Computed values

When LuLi₂ (space group Fd3̄m, cubic) is calculated with SevenNet-l3i5 (machine-learned potential), the volume of the conventional unit cell is 531.9 Å³, the number of formula units Z is 8 and the volume per atom is 22.16 Å³.
We ran DFT-r2SCAN on NiAgRb₂F₆ (space group Fm3̄m, cubic) and found that its cell volume is 596.0 Å³ and its number of atoms in the cell is 40.
When Ga₄Sr₅ (space group C2/m, monoclinic) is calculated with DFT-r2SCAN, the volume of the unit cell (18 atoms) is 588.1 Å³.
When Ca4ZnCdAs4 (space group Cm) is calculated with DFT-PBEsol, the cell volume V is 476.5 Å³ and the number of formula units Z is 2.
When ZnLi₂SiS₄ (space group I4̄, tetragonal) is calculated with PET-OMAD-S (machine-learned potential), the cell volume V is 304.4 Å³ and the number of atoms in the cell is 16.
When CaO (space group Cmcm, orthorhombic) is calculated with DFT-r2SCAN, the unit cell volume is 238.6 Å³ and the number of formula units Z is 8.
We ran r2SCAN+U on TcNi₄Mg₁₄LiO₂₀ (space group P2/m, monoclinic) and found that its conventional cell volume is 741.6 Å³, its number of formula units Z is 2 and its volume per atom is 9.270 Å³.
When Ca4Pd3Ag2 (space group C2/m) is calculated with DFT-r2SCAN, the cell volume V (Z = 2) is 411.1 Å³ and the volume per atom is 22.84 Å³.
When Al₃AgAs₂Se₂ (space group P4̄m2, tetragonal) is calculated with HSE06+D3, the conventional cell volume is 183.5 Å³, the number of atoms in the cell is 8 and the volume per atom is 22.94 Å³.
When GeAs (space group P2/m, monoclinic) is calculated with optB86b-vdW, the unit-cell volume is 202.2 Å³, the number of atoms in the cell is 8 and the volume per atom is 25.27 Å³.
We ran PET-OMAD-S (machine-learned potential) on CuRhZrSc (space group F4̄3m, cubic) and found that its unit cell volume (Z = 4) is 268.0 Å³ and its volume per atom is 16.75 Å³.
When Sr3S2Te (space group P-3m1) is calculated with PBEsol+D3(BJ), the volume of the unit cell (Z = 1) is 170.6 Å³.
When rock-salt YS (space group Fm-3m) is calculated with DFT-r2SCAN, the cell volume V is 168.7 Å³ and the number of atoms in the cell is 8.
We ran DFT-r2SCAN on PtBeSi3 (space group P3m1) and found that its volume of the unit cell is 85.60 Å³, its number of atoms in the cell is 5 and its volume per atom is 17.12 Å³.
We ran MACE-MPA-0 (machine-learned potential) on CrMoCN (space group P3m1) and found that its cell volume is 73.74 Å³, its number of atoms in the cell is 8 and its volume per atom is 9.218 Å³.
We ran DFT-r2SCAN on GaIrMg₄ (space group I4/mcm, tetragonal) and found that its volume of the conventional unit cell is 461.5 Å³ and its number of formula units Z is 4.
When AlGaNAs (space group P3m1, trigonal) is calculated with DFT-r2SCAN, the unit cell volume (8 atoms) is 130.0 Å³.
We ran MACE-MPA-0 (machine-learned potential) on AuMnS2 (space group P2/c) and found that its cell volume V (Z = 2) is 148.3 Å³.
We ran DFT-r2SCAN on MgBaTe₂O₇ (space group Ama2, orthorhombic) and found that its volume of the conventional unit cell is 621.3 Å³ and its number of atoms in the cell is 44.
We ran DFT-r2SCAN on Ag₂LiF₆ (space group C2/c, monoclinic) and found that its volume of the conventional unit cell is 456.5 Å³ and its number of formula units Z is 4.
When NbSi₃C₂Ge₂ (space group P3m1, trigonal) is calculated with DFT-r2SCAN, the volume of the unit cell (8 atoms) is 128.8 Å³.
When La2Au2Sn (space group P4/mbm) is calculated with DFT-r2SCAN, the conventional cell volume (Z = 2) is 267.1 Å³.
When RaCoO2 (space group Cmcm) is calculated with DFT-r2SCAN, the volume of the unit cell is 267.0 Å³ and the number of atoms in the cell is 16.
We ran PET-OMat-S (machine-learned potential) on AlHg₂CuSe₄ (space group Pmn2₁, orthorhombic) and found that its cell volume V (Z = 2) is 418.6 Å³ and its volume per atom is 26.16 Å³.